triclinic ZnB12H12 (P-1) by r2SCAN + spin-orbit coupling → spin splitting of the valence band 0.00 meV, α (VB spin splitting) 0.00 eV Å, energy separation of the spin-split conduction bands 0.00 meV, CB spin-splitting coefficient α 0.00 eV Å
monoclinic In3SiF7 (Cm) by r2SCAN + spin-orbit coupling → spin splitting of the valence band 3 meV, energy separation of the spin-split conduction bands 2 meV
hexagonal CuY3GeS7 (P63) by r2SCAN + spin-orbit coupling → spin splitting of the valence band 29 meV, energy separation of the spin-split conduction bands 1 meV
triclinic HgC3NH4Br2 (P-1) by r2SCAN + spin-orbit coupling → spin splitting of the valence band 0.00 meV, α (VB spin splitting) 0.00 eV Å, energy separation of the spin-split conduction bands 0.00 meV, CB spin-splitting coefficient α 0.00 eV Å
monoclinic Ba2CdH6P4O16 (P21/c) by r2SCAN + spin-orbit coupling → spin splitting of the valence band 0.00 meV, α (VB spin splitting) 0.00 eV Å, energy separation of the spin-split conduction bands 0.00 meV, CB spin-splitting coefficient α 0.00 eV Å
monoclinic ReCdO4F (C2/m) by r2SCAN + spin-orbit coupling → spin splitting of the valence band 0.00 meV, α (VB spin splitting) 0.00 eV Å, energy separation of the spin-split conduction bands 0.00 meV, CB spin-splitting coefficient α 0.00 eV Å
monoclinic iridium bismuth antimonide (IrBiSb) (P21/c) by r2SCAN + spin-orbit coupling → spin splitting of the valence band 0.00 meV, α (VB spin splitting) 0.00 eV Å, energy separation of the spin-split conduction bands 0.00 meV, CB spin-splitting coefficient α 0.00 eV Å
trigonal potassium silver cerium bromide (KAgCeBr6) (P-31c) by r2SCAN + spin-orbit coupling → spin splitting of the valence band 0.00 meV, α (VB spin splitting) 0.00 eV Å, energy separation of the spin-split conduction bands 0.00 meV, CB spin-splitting coefficient α 0.00 eV Å